Q: What does r2SCAN+rVV10 give for Fm-3m Pt(110) on Pm-3m MgAg(110), fit 2?
A: The interfacial work of separation is 3.69 J m-2, the shortest interfacial contact distance is 2.52 angstrom and the contact potential difference (CPD) is 1.25 eV.

Q: What does r2SCAN+rVV10 give for P-3m1 Nd2O2Se(01-11) on R-3m Ba3Nb2O8(01-12)?
A: The interfacial work of separation is 0.782 J m-2, the shortest interfacial contact distance is 2.39 angstrom and the interface dipole barrier is 1.00 eV.

Q: What does r2SCAN+rVV10 give for a fcc Pd (110)/tetragonal Nb3Si2 (110) junction?
A: The interfacial work of separation is 5.31 J m-2, the shortest interfacial contact distance is 2.26 angstrom and the contact potential difference (CPD) is 0.26 eV.

Task: estimate the r2SCAN+rVV10 result for F-43m BAs(110) on Pm-3m Ca3BiN(110), fit 3.
Answer: interfacial work of separation 0.632 J m-2 and shortest interfacial contact distance 2.85 angstrom